DFT results

## Mg$_2$CdNi$_3$Zn$_2$ (space group Immm)
PBEsol results
lowest optical phonon at the zone centre (negative if imaginary): 83.80 cm⁻¹